r2SCAN+rVV10 run on PbS₄W (space group #88) finished: net moment = 0.00 μB/atom
DFT (LDA) run on MoBeB (space group P63/mmc) finished: shear modulus = 222 GPa, Young's modulus = 527 GPa
r2SCAN+rVV10 run on La3MnGaSe7 (space group P63), at 300 K finished: lattice thermal conductivity (a) = 1.0 W/(m K), lattice thermal conductivity (b) = 1.0 W/(m K), lattice thermal conductivity (c) = 1.6 W/(m K)
DFT (LDA) run on ScTaO4 (space group I-4m2), -2.25% uniaxial strain along [001] (remark: without LO-TO splitting) finished: top optical phonon = 701 cm-1
r2SCAN+rVV10 run on C₁₀H₁₀FN₂O₂V (space group #15) finished: quadrupole coupling size (V) = 12.3 MHz, highest NQR line (V) = 2.64 MHz, field gradient Vzz (O) = 6.03 ×10²¹ V/m², field gradient's asymmetry (O) = 0.60, quadrupole coupling size (O) = 3.73 MHz, highest NQR line (O) = 1.05 MHz
r2SCAN+rVV10 with HSE06 band edges run on Zn3In2Se6 (space group R3), Co on Zn's site, in the growth that favours it most finished: formation energy with Fermi level in mid gap = 0.11 eV
r2SCAN+rVV10 run on Mg₃₂Te₃₁ (space group #221), no spin finished: energy of formation = -0.95 eV/atom
DFT-HSE06 run on 2H-WSe2 (space group P63/mmc), O on Se's site next to interstitial H finished: binding energy (positive if they attract) (O_Se(0) + H_i(+1) → O_Se–H_i(+1)) = 0.24 eV, binding energy (positive if they attract) (O_Se(0) + H_i(0) → O_Se–H_i(0)) = 0.10 eV, binding energy (positive if they attract) (O_Se(0) + H_i(0) + e⁻ → O_Se–H_i(-1)) = 0.13 eV
PET-OMat-S (machine-learned potential) run on Cu₂S₃Si (space group #36), +1.5% biaxial strain in the (010) plane finished: energy relative to the unstrained cell = 3.471 meV/atom, mean in-plane stress, positive in tension = 2.059 GPa
r2SCAN+SOC run on PtTe (space group #131) (remark: doubtful: it includes the strain energy of another functional's geometry) finished: energy of formation = -0.26 eV/atom
B3LYP run on Ge₁₆Mg₃₁Tl (space group #217) finished: density = 3.29 g/cm³, energy above competing phases = 28 meV/atom
DFT-r2SCAN run on Ca₂FeRhSn₄ (space group #38) finished: states at the Fermi level per eV per atom of its element (Ca 3d) = 0.23, states at the Fermi level per eV per atom of its element (Fe 3d) = 0.54, states at the Fermi level per eV per atom of its element (Rh 4d) = 0.36, states at the Fermi level per eV per atom of its element (Sn 5s) = 0.047, states at the Fermi level per eV per atom of its element (Sn 5p) = 0.27
DFT-r2SCAN run on CeCu₂O₂Te₂Y (space group #99) finished: electrons per atom (filled shells, Cu 3d) = 9.8, band centre from the valence band top (filled shells, Cu 3d) = -3.01 eV, electrons per atom (filled shells, O 2p) = 4.8, band centre from the valence band top (filled shells, O 2p) = -4.97 eV, electrons per atom (filled shells, Te 5s) = 1.7, band centre from the valence band top (filled shells, Te 5s) = -12.38 eV
r2SCAN shifted to the HSE06 gap run on Ni₅Sb₅V₃ (space group #5) finished: refractive index at 589 nm (at 67° from a) = 4.24, refractive index at 589 nm (along b) = 4.67, refractive index at 589 nm (at 22° from c) = 5.06
DFT-HSE06 run on AuPSr (space group #187), Ba-on-Sr substitution (Ba_Sr) (site 1 of 2), 1 in 12 (remark: doubtful: it includes the strain energy of another functional's geometry) finished: substitution energy = 0.05 eV
DFT-r2SCAN run on Co₃NbTi₂ (space group #74) finished: lattice constant a = 4.068 Å, lattice constant b = 6.570 Å, lattice constant c = 11.75 Å
r2SCAN shifted to the HSE06 gap + spin-orbit coupling run on AtSSr (space group #12) finished: refractive index at long wavelengths = 2.14, electronic permittivity = 4.58, refractive index at 589 nm = 2.28, birefringence at long wavelengths = 0.355, birefringence at 589 nm = 0.531, Abbe number = 8.5
DFT-HSE06 run on IrPt (space group #51) finished: lowest optical phonon at the zone centre (negative if imaginary) = -34.67 cm⁻¹
r2SCAN + spin-orbit coupling run on gamma-gallium(II) selenide, hole carriers finished: highest power factor over relaxation time (300 K) = 5.3 ×10¹⁰ W/(m K² s), highest power factor over relaxation time (600 K) = 13 ×10¹⁰ W/(m K² s), highest power factor over relaxation time (900 K) = 23 ×10¹⁰ W/(m K² s)
RPA+ on r2SCAN's orbitals run on zinc-blende gallium antimonide, interstitial Hf diffusion, +1 charge state, unpaired electrons: 3 (remark: If the spin changes on the way, to 1 unpaired electrons, the barrier in r2SCAN could be as low as 1.19 eV) finished: migration barrier (in all three dimensions) = 1.62 eV
r2SCAN0 run on Ba₇CaO₃₂Sr₈ (space group #1) finished: calculated band gap = 6.16 eV
r2SCAN+rVV10 run on Al₂MgTe₄ (space group #82) finished: bulk modulus = 32 GPa
DFT-r2SCAN run on AuNSc₃ (space group #167) finished: colour CIELAB (L*) = 68, colour CIELAB (a*) = 1, colour CIELAB (b*) = -1, colour CIELAB (C*) = 1
r2SCAN + spin-orbit coupling run on BaCa₂O₅Pt (space group #71) finished: valence spin splitting = 0.00 meV, valence spin splitting coefficient α = 0.00 eV Å, conduction spin splitting = 0.00 meV, conduction spin splitting coefficient α = 0.00 eV Å
DFT-PBEsol run on KRhS2 (space group P-3m1) finished: energy of formation = -0.83 eV/atom
DFT-r2SCAN run on ReB2-type RuB2 (space group P63/mmc), neutral B vacancy, B-rich finished: defect formation energy = 0.52 eV
r2SCAN with HSE06 band edges run on monoclinic AlNbO4 (space group C2/m), Cl on O's site, site 4i at 0.37 0 0.81 (remark: further charges may be stable) finished: transition level above valence band (+1/0) = 3.58 eV, transition level below conduction band (+1/0) = 1.09 eV
rev-vdW-DF2 run on Al₂Mg₂Se₃Te₂ (space group #164) finished: volume = 26.2 Å³/atom
r2SCAN+rVV10 run on AsCl₆Cs₃ (space group #14) finished: energy of formation = -1.76 eV/atom
DFT-r2SCAN run on TlBiP2S6 (space group P21) finished: vibrational free energy (50 K) = 41 meV/atom, vibrational free energy (100 K) = 36 meV/atom, vibrational free energy (200 K) = 15 meV/atom, vibrational free energy (298 K) = -16 meV/atom, vibrational free energy (600 K) = -149 meV/atom, vibrational free energy (1000 K) = -384 meV/atom
r2SCAN+U run on Cl₇K₂Pu₂ (space group #65) finished: plasma frequency = 0.28 eV, rms Fermi velocity = 0.35 ×10⁵ m/s, resistivity times mean free path = 231 ×10⁻¹⁶ Ω m², lowest plasma frequency = 0.05 eV, highest plasma frequency = 0.42 eV, resistivity times mean free path along best axis = 123 ×10⁻¹⁶ Ω m²
r2SCAN with HSE06 band edges run on copper(I) nitride (space group #221), S-on-N substitution (S_N) finished: unpaired electrons (charge 0) = 1, unpaired electrons (charge -1) = 0.00